DFT results

crystal	symmetry	system	method	strain normal to the (0001) plane [%]
rhombohedral Hg₂Zn₄S₅Se	R3m	biaxial ε∥ = +1%, (0001) plane	DFT-HSE06	-0.694
In5N2PAs2	R3m	+0.8% biaxial strain in the (0001) plane	DFT-r2SCAN	-0.511
rhombohedral GaAl₃BP₅	R3m	biaxial ε∥ = -1%, (0001) plane	DFT-r2SCAN	0.460
LaFClI	R3m	-1.5% biaxial strain in the (0001) plane	HSE06+D3	0.949
CoNi3	R-3m	+0.8% biaxial strain in the (0001) plane	DFT-r2SCAN	-0.434
rhombohedral Sc₃VRu₄	R-3m	biaxial ε∥ = +0.75%, (0001) plane	DFT-r2SCAN	-0.740
rhombohedral HgZnSSe	R3m	biaxial ε∥ = +3%, (0001) plane	DFT-PBEsol	-2.244
trigonal bismuth oxysulfide (Bi₂O₂S)	P-3m1	biaxial ε∥ = -1%, (0001) plane	DFT-HSE06	0.997